Calculated properties

face-centered cubic Ti by RPBE -> unit cell volume 71.32 Å³, number of atoms in the cell 4
MgCdHgSe3 (space group P-4m2, #115) by GGA-PBEsol -> cell volume V 332.1 Å³, number of formula units Z 2
Zn3Ga2Te2O12 (space group C2, #5) by GGA-PBE -> volume of the unit cell 471.2 Å³, number of formula units Z 2, volume per atom 12.40 Å³
LaBiO2Br2 (space group P4mm) by HSE06+D3 -> volume of the unit cell (Z = 1) 127.8 Å³, volume per atom 21.30 Å³
KAlSeTe (space group I212121) by r²SCAN -> unit-cell volume 523.2 Å³, number of atoms in the cell 16, volume per atom 32.70 Å³
1T-SnS2 by r2SCAN+rVV10 -> volume of the conventional unit cell (Z = 1) 69.10 Å³
ilmenite CdSnO3 (space group R-3, #148) by GGA-PBEsol -> volume of the unit cell (hexagonal axes, 30 atoms) 391.9 Å³
Ni3AuIn4 (space group Im-3m, #229) by r2SCAN+rVV10 -> cell volume 258.7 Å³, number of formula units Z 2, volume per atom 16.17 Å³
CuCrS2 (space group R3m) by r2SCAN+rVV10 -> cell volume V (hexagonal axes, 12 atoms) 193.7 Å³
tetragonal CsPb2Br5 by r²SCAN -> unit cell volume 1131 Å³, number of formula units Z 4, volume per atom 35.34 Å³
Ba2Pd3O5 (space group Cmmm, #65) by vdW-DF3-opt2 -> cell volume 321.4 Å³, number of formula units Z 2
LiScRu2O6 (space group I-42m) by r²SCAN -> cell volume V (Z = 2) 217.3 Å³
Cd2Zn3S4Se (space group R3m) by Stillinger-Weber (force field) -> unit cell volume (hexagonal axes) 671.0 Å³, number of atoms in the cell 30
In4GaP4Sb (space group Imm2) by PET-OMat-S+D3(BJ) (machine-learned potential) -> volume of the unit cell 522.0 Å³, number of formula units Z 2, volume per atom 26.10 Å³
Nb3InBi (space group Cmce) by r2SCAN+rVV10 -> cell volume (80 atoms) 1751 Å³, volume per atom 21.89 Å³
HfPd4Te5Se5 (space group P3m1, #156) by vdW-DF-cx -> unit cell volume 350.6 Å³, number of formula units Z 1
ScZr3N (space group Pm-3m, #221) by r²SCAN -> volume of the conventional unit cell (Z = 1) 95.24 Å³
CdCu3O4 (space group Cm, #8) by GGA-PBEsol -> cell volume V (Z = 4) 385.5 Å³
Ba2NI (space group R-3m, #166) by GGA-PBE -> cell volume V (hexagonal axes) 387.2 Å³, number of formula units Z 3
TiFeIrGa (space group F-43m, #216) by SOGGA -> unit-cell volume (16 atoms) 206.7 Å³, volume per atom 12.92 Å³
MnAl2Ge (space group Cmcm, #63) by GGA-PBEsol -> unit-cell volume 230.8 Å³, number of atoms in the cell 16
ordered InSb0.5As0.5 (space group P-4m2, #115) by GGA-PBE -> conventional cell volume (4 atoms) 133.3 Å³, volume per atom 33.32 Å³
In2TeS2 (space group I41md, #109) by HSEsol -> unit-cell volume (Z = 4) 621.4 Å³, volume per atom 31.07 Å³
NbAs6O12 (space group R-3, #148) by SevenNet-l3i5 (machine-learned potential) -> cell volume V (hexagonal axes, 57 atoms) 979.4 Å³
TiZnAu (space group I4mm, #107) by GGA-PBEsol -> cell volume (Z = 2) 93.93 Å³
ordered In0.25Sc0.5Al0.25N (space group P-4m2, #115) by PET-MAD-S 1.6+D3(BJ) (machine-learned potential) -> unit cell volume 108.4 Å³, number of atoms in the cell 8, volume per atom 13.55 Å³
Y2Mn3CoSi4 (space group P-4m2, #115) by GGA-PBEsol -> conventional cell volume 149.2 Å³, number of formula units Z 1
ordered NaCuSe0.5Te0.5 (space group P4mm, #99) by PET-OMAD-S (machine-learned potential) -> unit cell volume 121.8 Å³, number of atoms in the cell 6
HgCdTe2 (space group P-4m2) by Stillinger-Weber (force field) -> volume of the conventional unit cell 135.3 Å³, number of atoms in the cell 4
pyrochlore Nd2Zr2O7 by PBE+D3 -> unit cell volume 1226 Å³, number of atoms in the cell 88
Li2Mg2CS (space group P4mm, #99) by WC -> cell volume V (6 atoms) 96.68 Å³, volume per atom 16.11 Å³
LuNi2Si2 (space group I4/mmm) by CHGNet 0.3.0 (machine-learned potential) -> volume of the conventional unit cell (10 atoms) 144.8 Å³